Simulation summary

monoclinic KHC₃O₂ [P2₁/c, No. 14] | r2SCAN | electrons per atom (filled shells, O 2p) 4.7 | band centre from the valence band top (filled shells, O 2p) -3.38 eV